Within PBE, Gd2Bi [P63/mmc, hexagonal] is found to have a formation energy of -0.57 eV per atom. Within r²SCAN, RbNaCrN2 [P-1] is found to have a formation energy of -0.43 eV per atom. Pb2CdUO6 [P21/c, monoclinic] was studied in r²SCAN, where its formation energy equals -2.09 eV per atom. Within r2SCAN+D4, As4Se2S3 [P21/m, monoclinic] is found to have a formation energy of -0.14 eV per atom.